Computed values

Task: estimate the r2SCAN+D3(BJ) result for a nanosheet of 2H-WS₂ (space group P6₃/mmc, no. 194) (3-layer).
Answer: cleavage energy 0.49 J/m^2

Q: What does r2SCAN+rVV10 with independent particles and r2SCAN+rVV10's gap, at long wavelengths give for KI (space group Fm3̄m, no. 225) (structure from r2SCAN with the rVV10 vdW correction)?
A: The real part of the refractive index is 1.75 and the n_max − n_min is 0.000.
Measurements on it find a refractive index of 1.68 (rocksalt, single crystal).

Task: estimate the r2SCAN with HSE06 band edges result for F on S's site in HfOS (space group P213) (in the growth that favours it most).
Answer: formation energy (EF = Eg/2) 0.23 eV

Task: estimate the r2SCAN meta-GGA result for NaP₂ (space group C2/m, no. 12).
Answer: electron effective mass at 30° from [101] 0.30 mₑ, me*[010] 0.37 mₑ and electron effective mass at 10° from [101̄] 0.94 mₑ

Q: What does DFT (PBEsol) give for Sc2Bi2TeSe (space group P4mm)?
A: The formation enthalpy is -0.83 eV atom⁻¹.

Task: estimate the r2SCAN meta-GGA result for chalcopyrite-type BeSiP₂.
Answer: static relative permittivity εr screening a point charge 9.8

Q: What does HSE06 hybrid DFT give for IrMnP (space group P6̄2m, no. 189)?
A: The atomic volume is 14.1 Å^3/atom.

Task: estimate the r2SCAN meta-GGA result for Ir₂BaSi₂ (space group I4/mmm, no. 139).
Answer: imaginary part of the dielectric constant due to interband transitions at 3 eV 12 and imaginary part of the dielectric constant due to interband transitions at 5 eV 6.4

Q: What does r2SCAN meta-GGA give for Al₅CuNi₆ (space group Immm, no. 71)?
A: The Ni 3d electron count per atom (filled states) is 9.0, the centre of gravity of the occupied Ni 3d states with respect to the Fermi energy is -2.27 eV, the Cu 3d electron count per atom (filled states) is 9.7, the centre of gravity of the occupied Cu 3d states with respect to the Fermi energy is -3.08 eV, the Al 3p electron count per atom (filled states) is 2.5 and the centre of gravity of the occupied Al 3p states with respect to the Fermi energy is -4.47 eV.

Q: What does r2SCAN meta-GGA give for Y₁₀Ge₃Se₇ (space group C2/m, no. 12)?
A: The Y 4d electron count per atom (filled states) is 2.0, the Ge 4s electron count per atom (filled states) is 1.3, the centre of gravity of the occupied Ge 4s states with respect to the Fermi energy is -8.65 eV, the Ge 4p electron count per atom (filled states) is 3.3, the centre of gravity of the occupied Ge 4p states with respect to the Fermi energy is -2.14 eV and the Se 4p electron count per atom (filled states) is 4.6.

Q: What does HSE06+SOC give for HfP₂ (space group Pnma, no. 62)?
A: The thermopower S (undoped, a direction, 300 K) is -19 μV K⁻¹, the thermopower S (undoped, a direction, 600 K) is -36 μV K⁻¹, the thermopower S (undoped, a direction, 900 K) is -48 μV K⁻¹, the thermoelectric power of the undoped crystal parallel to the b axis at 300 K is 33 μV K⁻¹, the thermoelectric power of the undoped crystal parallel to the b axis at 600 K is 55 μV K⁻¹ and the thermoelectric power of the undoped crystal parallel to the b axis at 900 K is 62 μV K⁻¹.

Task: estimate the r2SCAN+U result for In₂CoO₄ (space group Fd3̄m, no. 227) (absolute temperature 300 K).
Answer: median phonon MFP for thermal transport 220 nm, median speed of heat-carrying phonons 3.0 km s⁻¹ and median heat-carrier lifetime 56 ps